Within r²SCAN, MoPtPd in Imm2 is found to have a volume of the unit cell of 89.68 Å³, a number of formula units Z of 2 and a volume per atom of 14.95 Å³.
Within r2SCAN+D3(BJ), TeBiBr in P3m1 is found to have a unit cell volume (Z = 1) of 105.5 Å³.
Hf₂TiO₆ in Immm was studied in SevenNet-l3i5 (machine-learned potential), where its unit cell volume equals 187.2 Å³ and its number of atoms in the cell equals 18.
NiO in Fm-3m was studied in LDA (remark: doubtful), where its unit cell volume (8 atoms) equals 66.35 Å³.
Within PET-MAD-S 1.6 (machine-learned potential), Li₆AgPdGa₄Al₆ in P6̄2m is found to have a cell volume of 283.2 Å³, a number of formula units Z of 1 and a volume per atom of 15.73 Å³.
D019 WIr₃ was studied in PET-OMat-S (machine-learned potential), where its unit cell volume equals 117.6 Å³ and its number of atoms in the cell equals 8.
Within r2SCAN+rVV10, KLiTcCl₆ in P3̄1c is found to have a unit-cell volume (18 atoms) of 472.3 Å³.
Within HSE06, CaInAsS in R3m is found to have a cell volume V (hexagonal axes, 12 atoms) of 361.3 Å³.
Zn3Sb2P4 in P-43m was studied in PBE, where its volume of the unit cell equals 218.1 Å³ and its number of atoms in the cell equals 9.
Within SevenNet-0 (machine-learned potential), CsNaPdSi₂ in P6̄m2 is found to have a volume of the unit cell (5 atoms) of 189.4 Å³.
Within SevenNet-0 (machine-learned potential), Hf₂TiCN₂ in Imm2 is found to have a cell volume V (Z = 2) of 135.8 Å³.
MgZr2TaN4 in P2/m was studied in r²SCAN, where its unit cell volume equals 89.44 Å³, its number of atoms in the cell equals 8 and its volume per atom equals 11.18 Å³.
Ti₂Mo₃Al₅ in Cmmm was studied in r²SCAN, where its conventional cell volume equals 306.0 Å³ and its number of atoms in the cell equals 20.
Within PBEsol, ScMo in Pm-3m is found to have a volume of the conventional unit cell (Z = 1) of 34.96 Å³.
Within r²SCAN, NaNbO3 in R3c is found to have a unit cell volume (hexagonal axes) of 358.5 Å³, a number of atoms in the cell of 30 and a volume per atom of 11.95 Å³.
Within r²SCAN, Fe4Co3Al in R-3m is found to have a cell volume (hexagonal axes) of 276.5 Å³ and a number of atoms in the cell of 24.
Within r²SCAN, C49 hafnium disilicide is found to have a volume of the unit cell of 194.3 Å³ and a number of formula units Z of 4.
Ta₄RuCo in I422 was studied in PBEsol, where its unit-cell volume equals 191.5 Å³, its number of atoms in the cell equals 12 and its volume per atom equals 15.96 Å³.
Within PBEsol, LaScAs₂O₈ in I4̄m2 is found to have a unit cell volume (24 atoms) of 322.9 Å³.
LiMo₄B₄ in P4̄m2 was studied in r2SCAN+rVV10, where its volume of the unit cell (18 atoms) equals 195.3 Å³.
Within r2SCAN+D3(BJ), Pt₄SeS₇ in P3m1 is found to have a cell volume of 226.1 Å³ and a number of atoms in the cell of 12.
BaAuZn₂Ge in I4mm was studied in HSE06, where its unit cell volume (Z = 2) equals 224.0 Å³.
Within PET-MAD-S 1.6 (machine-learned potential), Hf₂WSi₂Ge in Cmmm is found to have a unit cell volume of 197.2 Å³, a number of formula units Z of 2 and a volume per atom of 16.43 Å³.
Within HISS+SOC, Sr₂Zn₃CdO₆ in C2 is found to have a unit-cell volume of 308.2 Å³ and a number of formula units Z of 2.
Within r²SCAN, ScFe₂Si₂ in I4/mmm is found to have a conventional cell volume (10 atoms) of 143.7 Å³ and a volume per atom of 14.37 Å³.
SmCsSe₂ in R3̄m was studied in PBEsol, where its unit cell volume (hexagonal axes) equals 395.9 Å³ and its number of formula units Z equals 3.
Within r2SCAN+rVV10, C₁₉H₁₃BrO₂ in P2₁ is found to have a cell volume V (70 atoms) of 704.9 Å³ and a volume per atom of 10.07 Å³.
face-centered cubic palladium was studied in LAK, where its unit cell volume equals 65.49 Å³ and its number of atoms in the cell equals 4.
Within r²SCAN, Lu₂Hf₂O₇ (lutetium hafnate) in P1 is found to have a cell volume (Z = 2) of 271.5 Å³ and a volume per atom of 12.34 Å³.
Within rev-vdW-DF2, cubic antiperovskite Sr₃NSb is found to have a unit cell volume (5 atoms) of 141.0 Å³.
KZr₃N₄ in R3̄m was studied in r2SCAN+rVV10, where its volume of the conventional unit cell (hexagonal axes, 24 atoms) equals 325.4 Å³.
Within PBEsol, LaZn₂GaGe in Imm2 is found to have a unit-cell volume (Z = 2) of 190.5 Å³.